r2SCAN run on Pd6In2H (#225) finished: minimum Pd–H interatomic distance = 2.02 angstrom, minimum Pd–In interatomic distance = 2.84 angstrom
r2SCAN run on MgCdS2 (#156) finished: Cd 4d orbital occupancy per atom = 10, DOS-weighted average of E − E_VBM over occupied Cd 4d states = -7.32 eV, S 3p orbital occupancy per atom = 5.4, DOS-weighted average of E − E_VBM over occupied S 3p states = -1.83 eV
r2SCAN+U run on Al4V2O9 (P-3c1) (remark: without LO-TO splitting) finished: highest phonon wavenumber at q = 0 (without LO–TO splitting) = 813 cm^-1
HSE06 run on wurtzite BeO (P63mc), B on Be's site next to a vacancy of Be finished: metastable transition level ε(-/2-) measured from the VBM = 9.01 eV, metastable transition level ε(-/2-) measured down from the CBM = 0.56 eV, metastable transition level ε(2-/3-) measured from the VBM = 7.66 eV, metastable transition level ε(2-/3-) measured down from the CBM = 1.92 eV, metastable transition level ε(3-/4-) measured from the VBM = 9.48 eV, metastable transition level ε(3-/4-) measured down from the CBM = 0.10 eV
r2SCAN+U run on Na3Cr2MoO6 (C2/m) finished: minimum Cr–O interatomic distance = 2.03 angstrom, minimum Mo–O interatomic distance = 2.14 angstrom, minimum Na–O interatomic distance = 2.30 angstrom
r2SCAN run on HfO2 (hafnium dioxide) (#29) finished: slope of the VB edge energy vs. temperature at T = 300 K in a fixed cell = 0.39 meV/K, fixed-lattice zero-point renormalisation of the valence band edge = 256 meV, VB edge energy shift ΔE_v at 300 K excluding lattice expansion = 318 meV
r2SCAN+U run on Ba2ZrMoO6 (#139) (remark: without LO-TO splitting) finished: highest phonon wavenumber at q = 0 (without LO–TO splitting) = 793 cm^-1
r2SCAN run on Ti2NbC2 (C2/c), (131) surface finished: work function φ = 3.89 eV
r2SCAN run on CsTa2Se4 (#187) finished: volume per atom = 27.7 Å^3/atom
HSE06 run on Sm2MnTiO6 (#14) (remark: 4f levels left out) finished: theoretical VBM–CBM gap = 3.12 eV
r2SCAN run on Zr2PdN (#63) finished: DOS(E_F) = 0.83 per eV per atom
r2SCAN run on BaPt2In (#166) finished: theoretical band gap including spin-orbit coupling = 0.00 eV
r2SCAN+DMFT at 600 K with a fixed double counting run on MnFeB (#12) finished: magnetic-ion share of the DMFT DOS at the gap edge where that share is smaller (0 if gapless or if a wide band sets the gap) = 0.00 %
r2SCAN run on AcTiAsO2 (Cmcm), at 600 K (remark: metallic, and in good metals electrons carry most of the heat; the lattice part leaves out scattering by electrons, so may be too high) finished: lattice thermal conductivity along the a axis = 1.8 W/(m K), lattice thermal conductivity κ_l in the b direction = 1.6 W/(m K), LTC along the c-axis = 1.8 W/(m K)
r2SCAN run on Nb5Mo3 (#123) finished: density of states N(E) averaged over approximately E_F ± 0.2 eV = 0.816 states/eV per atom
r2SCAN run on SiO2/HfO2 (amorphous, oxide dipole layer with Be/Zr = 75/25) (remark: a learned potential made the glass) finished: threshold voltage shift = 0.096 V, change in thickness on adding the layer = 1.48 angstrom, energy per cation relative to the crystalline oxide = 0.473 eV
r2SCAN run on SrPt4Si4 (#87) finished: average QTAIM atomic volume of Sr = 19.7 Å3, average QTAIM atomic volume of Pt = 25.2 Å3, average QTAIM atomic volume of Si = 10.5 Å3
EAM (force field) run on MoNi7 (P-6m2), +0.5% biaxial strain in the (0001) plane finished: strain energy per atom = 0.655 meV atom⁻¹, average in-plane normal stress (+ tensile, − compressive) = 1.794 GPa
r2SCAN run on YGaAl2 (#63) finished: E_f = -0.40 eV per atom
r2SCAN run on InGa2Al2Sb5 (C2), (12-3) surface finished: specific surface energy = 0.57 J m⁻²
r2SCAN+U run on TlCoTc2O8 (#12) finished: main component V_zz of the EFG tensor at Tc = 6.48 ×10²¹ V/m², η_Q(Tc) = 0.53, magnitude of C_Q(Tc) = 20.2 MHz, maximum technetium nuclear quadrupole resonance (NQR) frequency = 3.29 MHz
r2SCAN with HSE06 band edges run on FeAs4 (C2221), N on As's site, site 8c at 0.22 0.48 0.7 finished: zero-phonon line energy E_ZPL for capture of an electron by the defect with charge +1 = 0.77 eV, Franck-Condon shift d_FC for capture of an electron by a center of charge +1 = 0.17 eV, average phonon energy ⟨ħω⟩ for electron trapping at a defect of charge +1 = 25 meV, lower-bound Huang-Rhys factor for capture of an electron by the defect with charge +1 = 6.7, classical barrier for electron capture by multiphonon emission at a center of charge +1 = 0.52 eV, emission peak energy for radiative electron capture in charge state +1 = 0.60 eV
r2SCAN run on Si(110) covered by TiSi, with interfacial P finished: areal energy density of the interface = 1.20 J m⁻²
vdW-DF3-opt1 run on ZrTeHBr (R3m) finished: E_f = -1.15 eV per atom
r2SCAN run on MgAuAl3 (I4mm) finished: theoretical VBM–CBM gap = 0.00 eV
r2SCAN run on Cu2BeSiS4 (#121) finished: bulk elastic modulus = 94 GPa
LDA run on In2GaAl2P5 (#119) finished: E_f = -0.41 eV per atom
r2SCAN+rVV10 run on C14H20N2O2S (#4) finished: minimum H–N interatomic distance = 1.02 angstrom, minimum C–H interatomic distance = 1.08 angstrom, C–C nearest-neighbor distance = 1.38 angstrom, minimum O–S interatomic distance = 1.44 angstrom
r2SCAN run on ThPt2Ge2 (#129) finished: modulus of rigidity (G) = 46 GPa
r2SCAN run on Ca8Ag2Sn (C2/m) (remark: elastically unstable) finished: elastic constant C44 = 12.9 GPa, elastic constant C55 = 15.7 GPa, elastic constant C66 = -6.6 GPa, elastic constant C15 = -4.0 GPa, elastic constant C25 = 4.5 GPa, elastic constant C35 = 2.6 GPa
r2SCAN run on Sr3Al2O6 (R-3m) finished: bulk elastic modulus = 104 GPa
r2SCAN run on LiPaU2S4 (#10) finished: Pa 6d projected DOS at the Fermi level (states/eV per Pa atom) = 0.35, Pa 5f projected DOS at the Fermi level (states/eV per Pa atom) = 1.86, U 6d projected DOS at the Fermi level (states/eV per U atom) = 0.51, U 5f projected DOS at the Fermi level (states/eV per U atom) = 0.75, S 3p projected DOS at the Fermi level (states/eV per S atom) = 0.047